Zn$_{2}$Fe$_{3}$VO$_{8}$ in C2/m, #12 | r2SCAN+U | hole effective mass along the a axis: 1.7 m_0 | b-axis hole effective mass: 4.9 m_0
La5Co2Te in Fmmm, Al substituting for Co, 1 in 8 | r2SCAN (remark: doubtful: it includes the strain energy of another functional's geometry) | substitution energy: -1.3 eV